Computed values

With HSE, we obtain for Na4WO5 [P-1] a calculated min. direct gap of 5.14 eV.